ZnCuPd3(001) (Cmcm), 8.1 Å film; PBEsol+DMFT (remark: doubtful: differences from other cells or methods may come from unequal k-meshes, smearings or other settings); Sommerfeld coefficient 4.035 mJ/(mol K²)
BaTiRuO6 (P-31m); PBEsol+DMFT; Sommerfeld coefficient 10.395 mJ/(mol K²)
NiLaO2 (P4/mmm); PBEsol+DMFT; Sommerfeld coefficient 30.760 mJ/(mol K²)
In2AuPd (P-3m1); PBEsol+DMFT; Sommerfeld coefficient 4.148 mJ/(mol K²)
antiperovskite AlTi3N, +3.6% uniaxial strain along [001], other dimensions held; PBEsol+DMFT; Sommerfeld coefficient 11.730 mJ/(mol K²)
Pd3Pt (R-3m); PBEsol+DMFT; Sommerfeld coefficient 18.572 mJ/(mol K²)
Al5RhRu4 (P4/mmm); PBEsol+DMFT; Sommerfeld coefficient 18.68 mJ/(mol K²)
NbS2 (Cmcm); PBEsol+DMFT; Sommerfeld coefficient 7.683 mJ/(mol K²); vs measured: NbS2 (2H, P63/mmc): Sommerfeld coefficient = 18 mJ/(mol K²) (approximate value)
PtFeBaP2 (F222), -4.5% uniaxial strain along [110], other dimensions held; PBEsol+DMFT; Sommerfeld coefficient 20.250 mJ/(mol K²)
Fe2CrCSn (P4/mmm), +1.5% uniaxial strain along [001]; PBEsol+DMFT; Sommerfeld coefficient 104.00 mJ/(mol K²)
IrCo4Ni (P3m1); PBEsol+DMFT; Sommerfeld coefficient 76.14 mJ/(mol K²)
B20 MnSi, +0.5% uniaxial strain along [001]; PBEsol+DMFT; Sommerfeld coefficient 11.074 mJ/(mol K²); vs measured: unstrained MnSi (P213): Sommerfeld coefficient = 38 mJ/(mol K²) (early sample of moderate quality, heat capacity)
Ni2LaSi2N (P4/mmm); PBEsol+DMFT; Sommerfeld coefficient 3.408 mJ/(mol K²)
Co5Si3 (Cmmm); PBEsol+DMFT; Sommerfeld coefficient 21.080 mJ/(mol K²)
Al2NbZr3C2 (P3m1); PBEsol+DMFT; Sommerfeld coefficient 6.920 mJ/(mol K²)
RuMn (P4/mmm); PBEsol+DMFT; Sommerfeld coefficient 21.42 mJ/(mol K²)
zincblende MoN; PBEsol+DMFT; Sommerfeld coefficient 7.762 mJ/(mol K²)
Sn3Pd6Sr3AsP2 (Fmm2); PBEsol+DMFT; Sommerfeld coefficient 10.62 mJ/(mol K²)
AlNbN2 (I4_1/amd); PBEsol+DMFT; Sommerfeld coefficient 2.420 mJ/(mol K²)
Ni6SnAs (P4/mmm); PBEsol+DMFT; Sommerfeld coefficient 12.440 mJ/(mol K²)
SnInNi3S2 (R-3m), +0.75% biaxial strain in the (0001) plane; PBEsol+DMFT; Sommerfeld coefficient 7.567 mJ/(mol K²)
CuSrSe2 (Cmcm), +2.4% biaxial strain in the (001) plane, other dimensions held; PBEsol+DMFT; Sommerfeld coefficient 1.312 mJ/(mol K²)
AlCoGe (P4/nmm); PBEsol+DMFT; Sommerfeld coefficient 4.734 mJ/(mol K²)
MoAu2 (Immm); PBEsol+DMFT; Sommerfeld coefficient 12.915 mJ/(mol K²)
Co2YAs2 (I4/mmm); PBEsol+DMFT; Sommerfeld coefficient 38.850 mJ/(mol K²)
Tc2NaKCl12 (R-3m); PBEsol+DMFT; Sommerfeld coefficient 166.2 mJ/(mol K²)
RuOCl2 (Immm), at 4 GPa; PBEsol+DMFT; Sommerfeld coefficient 2.908 mJ/(mol K²)
Co2GdSi2 (I4/mmm); PBEsol+DMFT; Sommerfeld coefficient 8.235 mJ/(mol K²)
AgNiPt2 (P4/mmm); PBEsol+DMFT; Sommerfeld coefficient 27.544 mJ/(mol K²)
ScBi2TiO6 (R3); PBEsol+DMFT; Sommerfeld coefficient 6.87 mJ/(mol K²)
Rh2Cr(001) (I4/mmm), 11.0 Å film; PBEsol+DMFT; Sommerfeld coefficient 12.597 mJ/(mol K²)
Sn2MoS4Se2 (P-3m1); PBEsol+DMFT; Sommerfeld coefficient 11.421 mJ/(mol K²)